crystal & space group & method & remark & result \\
\hline
ZnCdGe2As4 & I-4 & DFT (PBEsol) & - & volume of the unit cell 378.5 Å³; number of formula units Z 2 \\
Ag$_{5}$PSe$_{4}$Br$_{2}$ & #38 & r2SCAN+rVV10 & - & volume of the unit cell 575.8 Å³; number of formula units Z 2 \\
MgCu2-type BaPt$_{2}$ & - & r2SCAN+rVV10 & - & unit cell volume (24 atoms) 501.4 Å³ \\
ordered Sn$_{1.5}$Ge$_{1.5}$N$_{4}$ & #174 & DFT (r2SCAN) & - & unit cell volume (14 atoms) 200.7 Å³ \\
CaScZn$_{4}$ & #216 & DFT (r2SCAN) & - & conventional cell volume 428.6 Å³; number of formula units Z 4; volume per atom 17.86 Å³ \\
V3ZnN2 & P63/mmc & DFT (PBEsol) & - & unit cell volume (12 atoms) 125.3 Å³ \\
NaZnZr$_{2}$F$_{11}$ & #12 & DFT (PBE) & - & unit cell volume (Z = 2) 443.7 Å³ \\
Ni$_{3}$Ta$_{2}$O$_{8}$ & #2 & PBE+U & - & volume of the unit cell 144.7 Å³; number of atoms in the cell 13 \\
ZrGeO$_{4}$ & #119 & SevenNet-0 (machine-learned potential) & - & unit cell volume (12 atoms) 156.2 Å³ \\
D022 NbAl$_{3}$ & - & DFT (PBEsol) & - & cell volume (Z = 2) 125.2 Å³ \\
FeTi$_{2}$Si$_{2}$ & #127 & DFT (r2SCAN) & doubtful & volume of the conventional unit cell 140.2 Å³; number of formula units Z 2; volume per atom 14.02 Å³ \\
Pb3TeO6 & Cmcm & rev-vdW-DF2 & - & conventional cell volume 824.1 Å³; number of atoms in the cell 40 \\
CuSnO$_{2}$ & #194 & DFT (PBEsol) & - & unit cell volume 102.1 Å³; number of formula units Z 2 \\
CaAu$_{2}$GaGe & #129 & DFT (r2SCAN) & - & volume of the conventional unit cell (10 atoms) 202.9 Å³ \\
Al$_{2}$Cu & #47 & DFT (LDA) & - & conventional cell volume (6 atoms) 82.92 Å³ \\
TiO2 & P3121 & SevenNet-l3i5 (machine-learned potential) & - & unit cell volume 181.9 Å³; number of atoms in the cell 9; volume per atom 20.21 Å³ \\
WSn$_{3}$S$_{3}$Se$_{5}$ & #156 & rVV10 & - & conventional cell volume (Z = 1) 293.3 Å³ \\
Ca2FeO3 & Immm & DFT (r2SCAN) & doubtful & unit cell volume 153.5 Å³; number of formula units Z 2 \\
ScHfGe$_{4}$ & #6 & hybrid DFT (HSE06) & - & volume of the conventional unit cell 108.0 Å³; number of atoms in the cell 6; volume per atom 18.00 Å³ \\
SrMnSi & P4/nmm & r2SCAN+rVV10 & - & unit cell volume (Z = 2) 153.2 Å³; volume per atom 25.53 Å³ \\
Ba2Tl2O5 & Ima2 & DFT (PBEsol) & - & unit cell volume (Z = 4) 646.5 Å³; volume per atom 17.96 Å³ \\
MoCoSr4O8 & Cmmm & PBE+U & - & unit cell volume (Z = 2) 401.2 Å³ \\
cubic Na$_{3}$Bi & - & DFT (LDA) & - & unit cell volume 414.5 Å³; number of atoms in the cell 16 \\
SrZrN$_{2}$ & #122 & DFT (PBEsol) & - & unit cell volume 277.5 Å³; number of formula units Z 4 \\
Sn$_{5}$Si$_{3}$ & #8 & HSEsol & - & volume of the unit cell 451.8 Å³; number of formula units Z 2 \\
Hf$_{2}$Zr$_{4}$Ru$_{5}$Pt$_{2}$ & #83 & DFT (r2SCAN) & - & conventional cell volume 452.4 Å³; number of formula units Z 2 \\
BaAgGaGe2 & I-4m2 & DFT (LDA) & - & unit cell volume 217.5 Å³; number of atoms in the cell 10 \\
Hg2PbSnS4 & Cmmm & DFT (PBEsol) & - & cell volume V 355.9 Å³; number of formula units Z 2 \\
BaGdO$_{2}$ & #166 & DFT (r2SCAN) & - & unit cell volume (hexagonal axes) 208.2 Å³; number of formula units Z 3; volume per atom 17.35 Å³ \\
Pb6S2SeTe3 & C2/m & DFT (PBEsol) & - & unit cell volume (Z = 2) 711.7 Å³; volume per atom 29.66 Å³ \\
CmCl3 & P63/m & DFT (r2SCAN) & - & conventional cell volume (8 atoms) 201.4 Å³; volume per atom 25.18 Å³ \\
SrZrPd2P2 & R3m & PET-OMat-S (machine-learned potential) & - & cell volume V (hexagonal axes, 18 atoms) 383.5 Å³ \\